Calculated properties

Within r2SCAN+U, orthorhombic calcium nickel vanadium oxide (CaNiV2O5) (space group C2221) is found to have a lead of parallel spins over the best other order of -4 meV per magnetic atom.
monoclinic Co4Fe5Ge3O16 (space group Cm) was studied in r2SCAN+U (remark: the magnetic order is undecided), where its lead of parallel spins over the best other order equals -28 meV per magnetic atom.
monoclinic copper manganese fluoride (CuMn2F6) (space group P21/c) was studied in r2SCAN+U (remark: the magnetic order is undecided), where its lead of parallel spins over the best other order equals -38 meV per magnetic atom.
Within DFT (r2SCAN), monoclinic ordered VI0.5Br1.5 (space group Pc) is found to have a lead of parallel spins over the best other order of 3 meV per magnetic atom.
triclinic potassium rhodium oxide (K3RhO3) (space group P-1) was studied in DFT (r2SCAN), where its lead of parallel spins over the best other order equals -5 meV per magnetic atom.
triclinic AlMnO6Sb2 (space group P-1) was studied in r2SCAN+rVV10, where its lead of parallel spins over the best other order equals -25.9 meV per magnetic atom.
Within r2SCAN+rVV10, tetragonal CuFeMnS4Tl2 (space group P4222) is found to have a lead of parallel spins over the best other order of -312.2 meV per magnetic atom.
Within r2SCAN+U, monoclinic manganese oxide (Mn3O5) (space group P2/c) is found to have a lead of parallel spins over the best other order of 13 meV per magnetic atom.